{"compound": "In2Ga5Sn2", "space_group": "C2/m", "method": "DFT-r2SCAN", "unit-cell volume [Å³]": 801.0, "number of formula units Z": 4}
{"compound": "CaHgBr2", "space_group": "R-3m", "method": "DFT-r2SCAN", "cell volume V (hexagonal axes) [Å³]": 503.8, "number of formula units Z": 3, "volume per atom [Å³]": 41.99}
{"compound": "ZrNi3Si2", "space_group": "C2/m", "method": "DFT-r2SCAN", "unit cell volume [Å³]": 467.4, "number of atoms in the cell": 36}
{"compound": "Ni5Ga3", "space_group": "Cmmm", "method": "DFT-r2SCAN", "cell volume V [Å³]": 184.0, "number of atoms in the cell": 16}
{"compound": "Fe2Ni", "space_group": "I4/mmm", "method": "MACE-MPA-0 (machine-learned potential)", "unit cell volume (Z = 2) [Å³]": 69.57}
{"compound": "InGaAl2O6", "space_group": "R3", "method": "SevenNet-l3i5 (machine-learned potential)", "cell volume V (hexagonal axes, 30 atoms) [Å³]": 300.3}
{"compound": "YScSiO5", "space_group": "C2/c", "method": "DFT-HSE06", "conventional cell volume (64 atoms) [Å³]": 795.5}
{"compound": "cubic perovskite KZnF3", "method": "PET-MAD-S 1.6 (machine-learned potential)", "unit-cell volume [Å³]": 66.08, "number of atoms in the cell": 5, "volume per atom [Å³]": 13.22}
{"compound": "TiNb2MoN4", "space_group": "P3m1", "method": "DFT-HSE06", "cell volume (8 atoms) [Å³]": 81.25}
{"compound": "Ni2PdTe4", "space_group": "Fd-3m", "method": "DFT-r2SCAN", "unit cell volume [Å³]": 1287, "number of formula units Z": 8, "volume per atom [Å³]": 22.98}
{"compound": "CsCl-type LaAg", "space_group": "Pm-3m", "method": "DFT-r2SCAN", "volume of the conventional unit cell [Å³]": 55.60, "number of formula units Z": 1, "volume per atom [Å³]": 27.80}
{"compound": "CdO", "space_group": "Fm-3m", "method": "CHGNet 0.3.0 (machine-learned potential)", "unit cell volume (8 atoms) [Å³]": 109.2, "volume per atom [Å³]": 13.65}
{"compound": "KCuPO4", "space_group": "Pbca", "method": "r2SCAN+U", "cell volume V (Z = 8) [Å³]": 818.7, "volume per atom [Å³]": 14.62}
{"compound": "Be3ZnO4", "space_group": "I-42m", "method": "DFT-r2SCAN", "volume of the conventional unit cell (16 atoms) [Å³]": 126.8}
{"compound": "MoPdSe4", "space_group": "P21/c", "method": "SevenNet-l3i5 (machine-learned potential)", "unit cell volume [Å³]": 243.2, "number of formula units Z": 2, "volume per atom [Å³]": 20.27}
{"compound": "ScPt6In", "space_group": "P4/mmm", "method": "DFT-PBEsol", "cell volume V [Å³]": 125.4, "number of atoms in the cell": 8}
{"compound": "gray antimony (Sb)", "method": "DFT-PBEsol", "volume of the conventional unit cell (hexagonal axes) [Å³]": 179.2, "number of atoms in the cell": 6}
{"compound": "beta-MoSi2", "method": "WC", "cell volume (9 atoms) [Å³]": 120.5}
{"compound": "KYMo2O8", "space_group": "P422", "method": "DFT-r2SCAN", "cell volume V [Å³]": 162.0, "number of atoms in the cell": 12, "volume per atom [Å³]": 13.50}
{"compound": "NaCuU2V2O12", "space_group": "P21", "method": "r2SCANh", "conventional cell volume (Z = 2) [Å³]": 606.2, "volume per atom [Å³]": 16.84}
{"compound": "MnIn2F4", "space_group": "I4/mmm", "method": "r2SCAN+U", "unit cell volume (14 atoms) [Å³]": 241.6}
{"compound": "KAgSiAs2", "space_group": "Cmme", "method": "r2SCAN+rVV10", "unit-cell volume [Å³]": 538.2, "number of atoms in the cell": 20}
{"compound": "Sc3Ge2", "space_group": "P63mc", "method": "DFT-r2SCAN", "cell volume V (Z = 10) [Å³]": 1002}
{"compound": "Sr2ScBiO6", "space_group": "R-3", "method": "DFT-HSE06", "volume of the unit cell (hexagonal axes) [Å³]": 411.6, "number of atoms in the cell": 30}